Calculated properties

Within r²SCAN with HSE06 band edges, a HfW₂/ZnO (0001̄) stack (remark: this method failed its lab check) is found to have an electron barrier of -0.03 eV and a hole barrier of 2.53 eV.
TaSi₂ (0001) deposited on hexagonal CdSe (101̄0) was studied in r²SCAN+rVV10 with HSE06 band edges (remark: this method failed a lab check: a barrier's change between two metals on one substrate), where its electron barrier equals 0.12 eV and its hole barrier equals 1.34 eV.
Ta (110) deposited on Dy₂O₂Te (101) was studied in r²SCAN+rVV10 with HSE06 band edges (remark: this method failed a lab check: a barrier's change between two metals on one substrate; 4f levels left out), where its electron barrier equals -0.123 eV and its hole barrier equals 1.79 eV.
Within r²SCAN+rVV10 with HSE06 band edges, P6422 TaSi2(10-11) on R-3c GaF3(11-20), fit 3 (remark: this method failed a lab check: a barrier's change between two metals on one substrate) is found to have an electron barrier of 1.65 eV and a hole barrier of 6.11 eV.
Within r²SCAN+rVV10 with HSE06 band edges, HfMo₂ (110) deposited on GdGaO₃ (100) (remark: this method failed a lab check: a barrier's change between two metals on one substrate; 4f levels left out) is found to have an electron barrier of 2.31 eV and a hole barrier of 3.51 eV.
Within r²SCAN with HSE06 band edges, a Hf₅Sn₃/Ge (111) stack (remark: this method failed its lab check) is found to have an electron barrier of 0.44 eV and a hole barrier of 0.22 eV.
Within r²SCAN with hybrid band edges, the amorphous MgO₀.₇₃N₀.₁₈/WSe₂ monolayer insulator-semiconductor interface (remark: a learned potential made the glass; this method failed its lab check) is found to have an electron barrier of 1.751 eV and a hole barrier of 0.305 eV.
Within r²SCAN with HSE06 band edges, V3Ir on Ga2AsP(110) (remark: this method failed its lab check) is found to have an electron barrier of 0.96 eV and a hole barrier of 0.85 eV.
Within r²SCAN+rVV10 with HSE06 band edges, hexagonal La (0001) deposited on ZnF₂ (100) (remark: this method failed a lab check: a barrier's change between two metals on one substrate) is found to have an electron barrier of 0.08 eV and a hole barrier of 6.07 eV.
Within r²SCAN+rVV10 with HSE06 band edges, the MoSi₂ (110)/ZrSe₃ monolayer contact (remark: the sheet didn't stay whole; this method failed a lab check: a barrier's change between two contacts, against spectra) is found to have an electron barrier of 0.241 eV and a hole barrier of 0.983 eV.
a Ti₂Ga₃/AlSb (001) stack was studied in r²SCAN with HSE06 band edges (remark: this method failed its lab check), where its electron barrier equals 1.03 eV and its hole barrier equals 0.54 eV.
Within r²SCAN with hybrid band edges, the amorphous Be₀.₈Ti₀.₂O₁.₂/MoS₂ monolayer insulator-semiconductor interface (remark: a learned potential made the glass; this method failed its lab check) is found to have an electron barrier of 1.985 eV and a hole barrier of 2.051 eV.
Within r²SCAN+rVV10 with HSE06 band edges, CuPd(110) on Li2O(111) (antifluorite structure) is found to have an electron barrier of 4.74 eV.
Within r²SCAN+rVV10 with HSE06 band edges, CrSb (101̄0) deposited on BaCu₂Se₂ (100) (remark: this method failed a lab check: a barrier's change between two metals on one substrate) is found to have an electron barrier of 0.669 eV and a hole barrier of 1.02 eV.
Within r²SCAN+rVV10 with HSE06 band edges, CoAl (111) deposited on CsO (011) (remark: this method failed a lab check: a barrier's change between two metals on one substrate) is found to have an electron barrier of 2.49 eV and a hole barrier of 0.74 eV.
the amorphous SiO₂/MoTe₂ monolayer insulator-semiconductor interface was studied in r²SCAN with hybrid band edges (remark: a learned potential made the glass; this method failed its lab check), where its electron barrier equals 2.482 eV and its hole barrier equals 5.974 eV.